Computed values

1. hexagonal GaInV4C2 (P-6m2, #187): DFT-r2SCAN unit-cell volume 100.1 Å³, number of formula units Z 1